Computed values

compound	space group	functional	unit cell volume [Å³]	number of atoms in the cell
Cd4ZnS4Te	Imm2	r2SCANh	515.1	20